Calculated properties

When KGaH2 in Cmcm is calculated with PBEsol, the cell volume is 281.2 Å³ and the number of formula units Z is 4.

When WTeSe in C2/m is calculated with rev-vdW-DF2, the unit cell volume is 575.8 Å³ and the number of atoms in the cell is 24.

We ran r²SCAN on RaSrTi2O6 in I4mm and found that its volume of the conventional unit cell (Z = 2) is 257.8 Å³.

When InB4P5 in Cm is calculated with PBE, the unit cell volume is 279.0 Å³ and the number of atoms in the cell is 20.

When Pt2ZnAl in P4/mmm is calculated with mBEEF, the unit cell volume (4 atoms) is 55.54 Å³.

We ran PBE on Ca2LaPbN in P4/mmm and found that its cell volume V (Z = 1) is 125.5 Å³ and its volume per atom is 25.09 Å³.

We ran r2SCAN+rVV10 on CsSmS2 in R-3m and found that its unit cell volume (hexagonal axes, Z = 3) is 359.2 Å³.

When In2Ga3NSb4 in R3m is calculated with MACE-MPA-0 (machine-learned potential), the unit-cell volume (hexagonal axes) is 868.8 Å³ and the number of atoms in the cell is 30.